DFT results

At the DFT (r2SCAN) level, cubic Pd4InSe8 (F-43m, no. 216) shows an energy above hull of 85 meV/atom, a cohesive energy of 3.33 eV/atom, a states at Fermi level of 0.69 per eV per atom, an unenhanced Sommerfeld coefficient of 20.9 mJ/(mol K²) and a density of 6.32 g/cm³.